Simulation summary

When Ca3Th2ZrP6 [C2/m] is calculated with r²SCAN + SOC, the valence spin splitting is 0.00 meV, the valence spin splitting coefficient α is 0.00 eV Å, the conduction spin splitting is 0.00 meV and the conduction spin splitting coefficient α is 0.00 eV Å. When K3BeF5 [I4/mcm] is calculated with r²SCAN + SOC, the valence spin splitting is 0.00 meV, the valence spin splitting coefficient α is 0.00 eV Å, the conduction spin splitting is 0.00 meV and the conduction spin splitting coefficient α is 0.00 eV Å. We ran r²SCAN + SOC on Sc3RhS6 [R-3] and found that its valence spin splitting is 0.00 meV, its valence spin splitting coefficient α is 0.00 eV Å, its conduction spin splitting is 0.00 meV and its conduction spin splitting coefficient α is 0.00 eV Å. When Al2(Se2O5)(SeO3)2 [Pc] is calculated with r²SCAN + SOC, the valence spin splitting is 0.00 meV, the conduction spin splitting is 16 meV and the conduction spin splitting coefficient α is 0.05 eV Å. We ran r²SCAN + SOC on Tl2MgSnSe4 [I-42m] and found that its valence spin splitting is 0.00 meV, its conduction spin splitting is 0.00 meV and its conduction spin splitting coefficient α is 0.16 eV Å. When ordered Ba0.75Ca0.25Se [Cmmm] is calculated with r²SCAN + SOC, the valence spin splitting is 0.00 meV, the valence spin splitting coefficient α is 0.00 eV Å, the conduction spin splitting is 0.00 meV and the conduction spin splitting coefficient α is 0.00 eV Å. We ran r²SCAN + SOC on KBaGaF6 [P312] and found that its valence spin splitting is 0.00 meV and its conduction spin splitting is 0.00 meV. When KAgSeCl6 [P312] is calculated with r²SCAN + SOC, the valence spin splitting is 25 meV, the valence spin splitting coefficient α is 0.16 eV Å and the conduction spin splitting is 180 meV. When C12H14ClN3 [P-1] is calculated with r²SCAN + SOC, the valence spin splitting is 0.00 meV, the valence spin splitting coefficient α is 0.00 eV Å, the conduction spin splitting is 0.00 meV and the conduction spin splitting coefficient α is 0.00 eV Å. When C15H14ClN [Cc] is calculated with r²SCAN + SOC, the valence spin splitting is 0.00 meV and the conduction spin splitting is 0.00 meV. We ran r²SCAN + SOC on K2HfF6 [Fm-3m] and found that its valence spin splitting is 0.00 meV, its valence spin splitting coefficient α is 0.00 eV Å, its conduction spin splitting is 0.00 meV and its conduction spin splitting coefficient α is 0.00 eV Å. When TlBiO2 [C2/c] is calculated with r²SCAN + SOC, the valence spin splitting is 0.00 meV, the valence spin splitting coefficient α is 0.00 eV Å, the conduction spin splitting is 0.00 meV and the conduction spin splitting coefficient α is 0.00 eV Å. We ran r²SCAN + SOC on Rb6Br5F [C2/m] and found that its valence spin splitting is 0.00 meV, its valence spin splitting coefficient α is 0.00 eV Å, its conduction spin splitting is 0.00 meV and its conduction spin splitting coefficient α is 0.00 eV Å. We ran r²SCAN + SOC on HP-Bi2O3 [P31c] and found that its valence spin splitting is 1 meV, its conduction spin splitting is 4 meV and its conduction spin splitting coefficient α is 0.21 eV Å. When CuHgSI [Pna21] is calculated with r²SCAN + SOC, the valence spin splitting is 0.00 meV, the valence spin splitting coefficient α is 0.07 eV Å and the conduction spin splitting is 0.00 meV. When P2H [C2/m] is calculated with r²SCAN + SOC, the valence spin splitting is 0.00 meV, the valence spin splitting coefficient α is 0.00 eV Å, the conduction spin splitting is 0.00 meV and the conduction spin splitting coefficient α is 0.00 eV Å. We ran r²SCAN + SOC on IrNb3(PO4)6 [R3] and found that its valence spin splitting is 22 meV, its valence spin splitting coefficient α is 0.09 eV Å, its conduction spin splitting is 4 meV and its conduction spin splitting coefficient α is 0.06 eV Å. We ran r²SCAN + SOC on C10H8CaO11Zn [P2/c] and found that its valence spin splitting is 0.00 meV, its valence spin splitting coefficient α is 0.00 eV Å, its conduction spin splitting is 0.00 meV and its conduction spin splitting coefficient α is 0.00 eV Å. We ran r²SCAN + SOC on CsBe2PH2 [Cmcm] and found that its valence spin splitting is 0.00 meV, its valence spin splitting coefficient α is 0.00 eV Å, its conduction spin splitting is 0.00 meV and its conduction spin splitting coefficient α is 0.00 eV Å. We ran r²SCAN + SOC on Sr2Cu2TeSF2 [P4mm] and found that its valence spin splitting is 0.00 meV, its valence spin splitting coefficient α is 0.07 eV Å and its conduction spin splitting is 0.00 meV. When Ba2TaN3 [Cmce] is calculated with r²SCAN + SOC, the valence spin splitting is 0.00 meV, the valence spin splitting coefficient α is 0.00 eV Å, the conduction spin splitting is 0.00 meV and the conduction spin splitting coefficient α is 0.00 eV Å. We ran r²SCAN + SOC on Al4SnO7 [Pmn21] and found that its valence spin splitting is 0.00 meV, its conduction spin splitting is 6 meV and its conduction spin splitting coefficient α is 0.15 eV Å. We ran r²SCAN + SOC on Cs2SnP2Se6 [P21/c] and found that its valence spin splitting is 0.00 meV, its valence spin splitting coefficient α is 0.00 eV Å, its conduction spin splitting is 0.00 meV and its conduction spin splitting coefficient α is 0.00 eV Å. When La3GaOS5 [Pnma] is calculated with r²SCAN + SOC, the valence spin splitting is 0.00 meV, the valence spin splitting coefficient α is 0.00 eV Å, the conduction spin splitting is 0.00 meV and the conduction spin splitting coefficient α is 0.00 eV Å. We ran r²SCAN + SOC on LiAg(BF4)2 [P-3m1] and found that its valence spin splitting is 0.00 meV, its valence spin splitting coefficient α is 0.00 eV Å, its conduction spin splitting is 0.00 meV and its conduction spin splitting coefficient α is 0.00 eV Å. We ran r²SCAN + SOC on C22H24N4O4Zn [P-1] and found that its valence spin splitting is 0.00 meV, its valence spin splitting coefficient α is 0.00 eV Å, its conduction spin splitting is 0.00 meV and its conduction spin splitting coefficient α is 0.00 eV Å. We ran r²SCAN + SOC on GaN [P42/mnm] and found that its valence spin splitting is 0.00 meV, its valence spin splitting coefficient α is 0.00 eV Å, its conduction spin splitting is 0.00 meV and its conduction spin splitting coefficient α is 0.00 eV Å. When LiCaRhF6 [P-31c] is calculated with r²SCAN + SOC, the valence spin splitting is 0.00 meV, the valence spin splitting coefficient α is 0.00 eV Å, the conduction spin splitting is 0.00 meV and the conduction spin splitting coefficient α is 0.00 eV Å. We ran r²SCAN + SOC on Cs4Na2BiP [P-6m2] and found that its valence spin splitting is 0.00 meV and its conduction spin splitting is 0.00 meV. When SrLa4ON4 [I4/m] is calculated with r²SCAN + SOC, the valence spin splitting is 0.00 meV, the valence spin splitting coefficient α is 0.00 eV Å, the conduction spin splitting is 0.00 meV and the conduction spin splitting coefficient α is 0.00 eV Å. We ran r²SCAN + SOC on K3MgIn3Cl8 [R-3m] and found that its valence spin splitting is 0.00 meV, its valence spin splitting coefficient α is 0.00 eV Å, its conduction spin splitting is 0.00 meV and its conduction spin splitting coefficient α is 0.00 eV Å. When Na2PtSe2 [Cmc21] is calculated with r²SCAN + SOC, the valence spin splitting is 8 meV, the valence spin splitting coefficient α is 0.12 eV Å and the conduction spin splitting is 13 meV.